Computed values

According to r2SCAN+rVV10, glassy SiYOxNy (Si:Y = 61:39, O:N = 73:27) (remark: a learned potential made the glass) has a lattice vibrational entropy at room temperature of 1.89 k_B per atom and a zero-point vibrational energy (ZPVE) of 90.1 meV/atom.
At the first-order quasi-harmonic phonons in HSE06 (with r2SCAN's k-mesh correction) level, MgZr2O5 (Cmcm) shows a coefficient of linear thermal expansion α_L at room temperature, averaged over directions (HSE06 hybrid functional) of 6.1 ×10⁻⁶ K⁻¹, a mean linear thermal expansion coefficient from 300 to 1000 K calculated with HSE06 of 7.5 ×10⁻⁶ K⁻¹, a HSE06 Grüneisen parameter γ at room temperature of 1.19, an isochoric temperature derivative of pressure at room temperature from the HSE06 hybrid functional of 2.78 MPa/K, a Reuss bound on the bulk modulus at room temperature calculated with the HSE06 hybrid functional of 150.3 GPa and a C_p(300 K) from HSE06 of 152.8 J/(mol K).